Simulation summary

Calculations on MgZnSe2 (I-42d) (temperature: 300, mass of: Zn, mass: 24.3) with Boltzmann equation in PET-MAD, on a structure that the potential relaxed and DFT didn't, with Zn's mass set to 24.3 yield a MLIP-BTE ⟨κl⟩ at 300 K with one element assigned a different mass of 22.13 W/mK, a maximum directional κ_lat at T = 300 K from the phonon BTE with an ML potential and an artificial mass for one element of 22.44 W/mK, a lowest directional κL at 300 K from the phonon Boltzmann transport equation using a machine-learning interatomic potential, with one element's mass modified of 21.52 W/mK, a lattice thermal conductivity anisotropy ratio κ_max/κ_min at 300 K (BTE, machine-learned potential, one element's mass changed) of 1.04, a directionally averaged lattice thermal conductivity of the isotopically pure crystal at 300 K from the Boltzmann transport equation using a machine-learned interatomic potential, with a modified mass for one element of 23.76 W/mK and a mean relative phonon linewidth at 300 K (BTE, machine-learning potential, one element's mass changed) of 0.72 %.
With Boltzmann equation in PET-MAD, on a structure that the potential relaxed and DFT didn't, with Mg's mass set to 112.4, we obtain for Cu2MgGeTe4 (I-42m) (temperature: 300, mass of: Mg, mass: 112.4) a MLIP-BTE ⟨κl⟩ at 300 K with one element assigned a different mass of 5.95 W/mK, a maximum directional κ_lat at T = 300 K from the phonon BTE with an ML potential and an artificial mass for one element of 6.17 W/mK, a lowest directional κL at 300 K from the phonon Boltzmann transport equation using a machine-learning interatomic potential, with one element's mass modified of 5.50 W/mK, a lattice thermal conductivity anisotropy ratio κ_max/κ_min at 300 K (BTE, machine-learned potential, one element's mass changed) of 1.12, a directionally averaged lattice thermal conductivity of the isotopically pure crystal at 300 K from the Boltzmann transport equation using a machine-learned interatomic potential, with a modified mass for one element of 6.09 W/mK and a mean relative phonon linewidth at 300 K (BTE, machine-learning potential, one element's mass changed) of 1.28 %.